Simulation summary

HSE06 predicts that ZrVN2 [P4/mmm] (remark: another spin order may be lower) has a total spin moment of 2.06 μB/formula unit. r2SCAN+U predicts that Co19O20 [P-1] has a total spin moment of 0.00 μB/formula unit. r2SCAN predicts that NdDyBiO4Br [P4mm] (remark: 4f moments left out) has a total spin moment of 0.00 μB/formula unit. r2SCANh predicts that Mg3WO6 [Pc] has a total spin moment of 0.00 μB/formula unit. r2SCAN predicts that europium digermanide [P6/mmm] (remark: another spin order may be lower) has a total spin moment of 6.94 μB/formula unit. r2SCAN predicts that CuCo4S8 [F-43m] has a total spin moment of 0.00 μB/formula unit. r2SCAN gives AuVO3 [Pnma] a total spin moment of 0.00 μB/formula unit. r2SCAN gives LuInF6 [R-3] a total spin moment of 0.00 μB/formula unit.